Calculated properties

Q: What does PBE give for monoclinic Cr₃Se₄?
A: The total spin moment per formula unit is 9.99 μB.

Q: What does r²SCAN give for Li₆TbCd in P4/nmm, tetragonal (remark: 4f moments left out; the magnetic order is undecided)?
A: The total spin moment per formula unit is 0.60 μB.

Task: estimate the r²SCAN result for L12 Fe3Pt in Pm-3m.
Answer: total spin moment per formula unit 9.34 μB

Q: What does PBEsol give for tantalum digermanide in P6₂22, hexagonal?
A: The total spin moment per formula unit is 0.00 μB.

Task: estimate the BLYP result for MoNi₃Cu₄ in P4̄m2, tetragonal.
Answer: total spin moment per formula unit 0.00 μB

Task: estimate the r²SCAN result for La₃Pd₄Zn₄ in Immm, orthorhombic.
Answer: total spin moment per formula unit 0.00 μB

Q: What does r²SCAN give for BaIn₄ in I4/mmm, tetragonal?
A: The total spin moment per formula unit is 0.00 μB.

Task: estimate the r²SCAN+rVV10 result for Mn₃PSe₈ in R3̄m, rhombohedral.
Answer: total spin moment per formula unit 0.00 μB

Task: estimate the r²SCAN result for CsIr(PO₄)₂ in C2/m, monoclinic.
Answer: total spin moment per formula unit 0.00 μB

Q: What does r²SCAN give for PrOsSi in Pnma, orthorhombic (remark: 4f moments left out)?
A: The total spin moment per formula unit is 0.00 μB.

Q: What does r²SCAN+rVV10 give for PaNb₃O₁₀ in P6/mmm, hexagonal?
A: The total spin moment per formula unit is 0.00 μB.

Q: What does r²SCAN give for Ge₂Ir₂O₃ in P1̄, triclinic?
A: The total spin moment per formula unit is 0.00 μB.

Q: What does HSEsol give for TlAlSe₂ in I4̄m2, tetragonal?
A: The total spin moment per formula unit is 0.00 μB.

Q: What does HSE06 give for zinc cyanamide in P4₂/mmc, tetragonal?
A: The total spin moment per formula unit is 0.00 μB.

Q: What does r²SCAN+U give for iron dioxide in P3̄1m, trigonal?
A: The total spin moment per formula unit is 0.00 μB.

Task: estimate the PBE+U result for Gd₂Ir₂RhAl₉ in Cmcm, orthorhombic.
Answer: total spin moment per formula unit 0.00 μB